Calculated properties

Cd₃AsCl₃ in No. 6
functional: PET-OMAD-S (machine-learned potential)
unit cell volume (Z = 1): 217.0 Å³

Zn₃BiI₃ in No. 6
functional: r²SCAN+D3(BJ)-ATM
unit-cell volume: 243.1 Å³
number of atoms in the cell: 7

W₃N₈ in No. 65
functional: DFT-PBE
cell volume V: 270.8 Å³
number of atoms in the cell: 22

In₂Al₇ in No. 162
functional: DFT-PBEsol
conventional cell volume: 165.8 Å³
number of formula units Z: 1